{"compound": "V6PdPt", "space_group": "Pm-3", "method": "SevenNet-l3i5 (machine-learned potential)", "unit cell volume [Å³]": 111.3, "number of formula units Z": 1}
{"compound": "CeCrTiO6", "space_group": "P4_2nm", "method": "r2SCAN+U", "unit cell volume [Å³]": 210.2, "number of atoms in the cell": 18, "volume per atom [Å³]": 11.68}
{"compound": "NaNCO", "space_group": "Cm", "method": "PBE", "volume of the conventional unit cell (Z = 2) [Å³]": 118.9, "volume per atom [Å³]": 14.86}
{"compound": "FeInO3", "space_group": "Pnma", "method": "r2SCAN+U", "volume of the conventional unit cell [Å³]": 217.0, "number of formula units Z": 4, "volume per atom [Å³]": 10.85}
{"compound": "Rb2Ga2As2O", "space_group": "C2/m", "method": "r2SCAN", "volume of the unit cell (Z = 2) [Å³]": 343.3, "volume per atom [Å³]": 24.52}
{"compound": "cristobalite-type BPO4", "method": "rVV10", "unit cell volume (Z = 2) [Å³]": 127.6, "volume per atom [Å³]": 10.64}
{"compound": "L11 NiCu", "method": "optB88-vdW", "conventional cell volume (hexagonal axes) [Å³]": 67.51, "number of atoms in the cell": 6, "volume per atom [Å³]": 11.25}
{"compound": "CsNaGd2S4", "space_group": "R-3m", "method": "r2SCAN+rVV10", "volume of the conventional unit cell (hexagonal axes) [Å³]": 623.0, "number of formula units Z": 3}